## Ir4Pt3 [#44]
PET-OMat-S (machine-learned potential) results
conventional cell volume: 209.4 Å³
number of formula units Z: 2
volume per atom: 14.96 Å³

## ZnHfO3 [R3c]
DFT-HSE06 results
conventional cell volume (hexagonal axes): 347.7 Å³
number of formula units Z: 6